Computed values

PtSnO4 [Cmmm, no. 65] by r2SCAN meta-GGA => hole mass (along c) 1.4 m_e, hole mass (along a) 1.6 m_e, hole mass (along b) 1.8 m_e
MgAuF5 [P-1] by r2SCAN meta-GGA => hole mass (at 10° from [01−1]) 1.7 m_e, hole mass (at 12° from [1−1−1]) 4.9 m_e, hole mass (at 25° from [110]) 26 m_e
C8H16N6S2 [C2/c, no. 15] by r2SCAN+rVV10 => hole mass (at 18° from a) 2.1 m_e, hole mass (along b) 4.2 m_e, hole mass (at 18° from the normal to the ab plane) 5.1 m_e
CsSrSbCl6 [P312] by r2SCAN+rVV10 => hole mass (in the ab plane) 23 m_e, hole mass (along c) 19 m_e
CrP2O7 [P2_1, no. 4] by r2SCAN+U => hole mass (along b) 4.5 m_e, hole mass (at 4° from c) 5.9 m_e, hole mass (at 4° from the normal to the bc plane) 8.6 m_e
C3H14FGe2InN2O7 [P-1] by r2SCAN+rVV10 => hole mass (at 11° from a) 14 m_e, hole mass (at 7° from c) 16 m_e
RbTlBeCl4 [P2_1/m, no. 11] by r2SCAN+rVV10 => hole mass (along b) 1.2 m_e, hole mass (at 2° from [101]) 1.7 m_e, hole mass (at 21° from [10−1]) 28 m_e
Rb2SeS3 [C2/c, no. 15] by r2SCAN+rVV10 => hole mass (at 11° from c) 1.8 m_e, hole mass (along b) 2.6 m_e, hole mass (at 11° from the normal to the bc plane) 4.7 m_e
Ba3Sc2O5Se [P4/mmm, no. 123] by r2SCAN meta-GGA => hole mass (in the ab plane) 0.80 m_e
HgMoCl6 [P-1, no. 2] by r2SCAN+U+rVV10 => hole mass (at 3° from [110]) 3.5 m_e, hole mass (at 2° from [1−10]) 9.7 m_e, hole mass (at 3° from the normal to the ab plane) 26 m_e
K2Li4BiSb [Pmm2] by r2SCAN+rVV10 => hole mass (along a) 0.16 m_e, hole mass (along b) 0.80 m_e, hole mass (along c) 6.5 m_e
AgPS3 [P4_2/mnm, no. 136] by r2SCAN+rVV10 => hole mass (in the ab plane) 1.8 m_e, hole mass (along c) 9.2 m_e
MoO2(TeO3) [P2_1/c, no. 14] by r2SCAN+rVV10 => hole mass (along b) 1.5 m_e, hole mass (at 24° from [101]) 2.0 m_e, hole mass (at 11° from [10−1]) 3.5 m_e
CsCaNpBr6 [P-31c, no. 163] by r2SCAN+rVV10 => hole mass (in the ab plane) 38 m_e
W2Te3Se [P-6m2, no. 187] by r2SCAN+rVV10 => hole mass (in the ab plane) 0.50 m_e, hole mass (along c) 24 m_e
La15GdO24 [C2, no. 5] by r2SCAN meta-GGA => hole mass (normal to the ab plane) 6.0 m_e, hole mass (along b) 6.5 m_e, hole mass (along a) 8.2 m_e